Simulation summary

compound, symmetry, theory, result
α-WNbLiO₆, -, r²SCAN, unit cell volume 203.4 Å³; number of formula units Z 2
cubic Li₉NTe₃, Pm-3m, GGA-PBEsol, unit cell volume 219.4 Å³; number of atoms in the cell 13
orthorhombic ZnKRbGe, Amm2, r²SCAN, unit-cell volume (16 atoms) 522.9 Å³; volume per atom 32.68 Å³
Al3BP4, P-43m, WC, unit cell volume (Z = 1) 144.0 Å³
tetragonal Al₅Rh₂Zr, I4/mmm, r²SCAN, unit cell volume 247.7 Å³; number of formula units Z 2
hexagonal CaLiAs, P6₃/mmc, r2SCAN+rVV10, volume of the unit cell (Z = 2) 122.6 Å³
tetragonal CdPbTl₂Te₄, I-42m, r2SCAN+rVV10, cell volume 523.0 Å³; number of formula units Z 2; volume per atom 32.69 Å³
half-Heusler AlLiSi, -, r²SCAN, cell volume (Z = 4) 207.2 Å³